First-principles data

Q: What does r2SCAN give for Y6SiSe3S2 in C2/m?
A: The volume of the conventional unit cell (24 atoms) is 559.2 Å³.

Q: What does PBE0 give for CrHf7Zr8O32 in I-42m?
A: The unit cell volume is 1052 Å³ and the number of formula units Z is 2.

Task: estimate the SevenNet-l3i5 (machine-learned potential) result for Na2KIrF6 in Fm-3m.
Answer: unit cell volume (Z = 4) 713.9 Å³

Q: What does r2SCAN give for BaHgO2 in R-3m?
A: The conventional cell volume (hexagonal axes, 12 atoms) is 286.0 Å³.

Task: estimate the PBE result for YAgSb2 in P4/nmm.
Answer: unit cell volume 197.0 Å³, number of formula units Z 2 and volume per atom 24.63 Å³

Task: estimate the HSE06 result for CdGaAlSeS2Te in P1.
Answer: conventional cell volume (7 atoms) 183.1 Å³

Q: What does PBE give for SrCaTi2O6 in I-42m?
A: The volume of the conventional unit cell (20 atoms) is 238.4 Å³ and the volume per atom is 11.92 Å³.

Task: estimate the PET-MAD-S 1.6 (machine-learned potential) result for AuGaAl in R-3m.
Answer: cell volume V (hexagonal axes, 18 atoms) 333.5 Å³ and volume per atom 18.53 Å³

Q: What does r2SCAN give for NdPtSb in P63mc?
A: The conventional cell volume (Z = 2) is 146.4 Å³.

Task: estimate the r2SCAN result for Y2Pt5Si2 in P4/mmm.
Answer: cell volume (9 atoms) 154.3 Å³

Task: estimate the BLYP result for WCo3Si4 in R3.
Answer: conventional cell volume (hexagonal axes) 310.6 Å³ and number of formula units Z 3

Task: estimate the r²SCAN+rVV10 result for HfTi5Fe4Ni2 in I4/mmm.
Answer: cell volume V 317.2 Å³, number of formula units Z 2 and volume per atom 13.22 Å³